[DFT-PBEsol] GaTaO4 (C2/m): volume of the conventional unit cell (24 atoms) = 301.2 Å³
[DFT-PBEsol] KCNSe (Pbcm): cell volume V = 353.4 Å³, number of atoms in the cell = 16